Compound & Space group & Functional & Result \\
\hline
MoReS4 (molybdenum rhenium sulfide) & Cm, No. 8 & PBE+D3(BJ) & volume of the conventional unit cell 204.1 Å³; number of atoms in the cell 12 \\
Ti6NbC (titanium niobium carbide) & P-3m1, No. 164 & DFT (r2SCAN) & volume of the conventional unit cell 128.3 Å³; number of formula units Z 1 \\
Sr3SnSe2S2 & Cm, No. 8 & r2SCAN+rVV10 & volume of the conventional unit cell 456.5 Å³; number of formula units Z 2; volume per atom 28.53 Å³ \\
B2 MnNi & Pm-3m & DFT (r2SCAN) & volume of the conventional unit cell 24.90 Å³; number of atoms in the cell 2; volume per atom 12.45 Å³ \\